First-principles data

vdW-DF-C09 gives SnGe3Se3Te [Amm2] (+1% biaxial strain in the (100) plane) a computed band gap E_g of 0.31 eV.
r2SCAN+rVV10 predicts that C6H8CdI2N4 (001) [C2/c, No. 15] (top layer H, then CH) has a direction-averaged surface stress (tensile positive) of 0.0 N/m.
HSE06 hybrid DFT predicts that Sn3AuN [Pm-3m, No. 221] (remark: doubtful) has an electronic density of states near the Fermi level (within about 0.2 eV) of 0.619 states/eV per atom.
r2SCAN meta-GGA gives HfTi6Sn4 [R-3m, No. 166] an unscreened plasma frequency of 1.80 eV, a square root of the mean-square Fermi velocity of 1.99 ×10⁵ m/s, a λ × ρ_0 of 34.2 ×10⁻¹⁶ Ω m², an ω_p,min of 0.89 eV, a plasma frequency along the direction where it is highest of 2.12 eV and a product of resistivity and electron mean free path along the most favourable axis of 26.0 ×10⁻¹⁶ Ω m².